Formula, Symmetry, Method, Result
Mg3PdZn, C2/m, r²SCAN, volume of the conventional unit cell 349.6 Å³; number of atoms in the cell 20
In2B3P4Sb, Cm, GGA-PBEsol, unit cell volume (20 atoms) 345.1 Å³
AcS2, P21/c, r2SCAN+rVV10, unit cell volume (Z = 4) 303.5 Å³; volume per atom 25.29 Å³
ordered LuI1.5Cl1.5, R32, r2SCAN+rVV10, "conventional cell volume (hexagonal axes, 48 atoms) 2183 Å³"
Nb3Pd4Si4, Immm, GGA-PBEsol, volume of the conventional unit cell 329.9 Å³; number of formula units Z 2
Ti4FeCd, P4/mmm, r²SCAN, unit cell volume 96.66 Å³; number of formula units Z 1
TiV2H, P4/nmm, r²SCAN, cell volume 93.20 Å³; number of formula units Z 2; volume per atom 11.65 Å³
AuHg, P63/mmc, PET-OMAD-S (machine-learned potential), unit cell volume (Z = 2) 88.35 Å³
BaPbTi2O6, I4mm, SevenNet-0+D3(BJ) (machine-learned potential), unit cell volume 260.2 Å³; number of formula units Z 2
MgCd2S2Se, Imm2, r²SCAN, volume of the conventional unit cell (Z = 2) 307.1 Å³; volume per atom 25.59 Å³
CdHg2Te3, F222, r²SCAN, cell volume V 676.4 Å³; number of atoms in the cell 24
LiSO3F, C2/m, SevenNet-l3i5+D3(BJ) (machine-learned potential), unit-cell volume 308.6 Å³; number of atoms in the cell 24
Cu3Ag2, P4/nmm, r²SCAN, unit cell volume 138.0 Å³; number of formula units Z 2
InGaTe3, R32, r2SCAN+SOC, cell volume (hexagonal axes) 914.9 Å³; number of atoms in the cell 30
Pb6CdS7, I4/mmm, HSE, volume of the unit cell (Z = 2) 729.2 Å³
PbCdSe2, P3m1, r²SCAN, unit cell volume (Z = 3) 402.5 Å³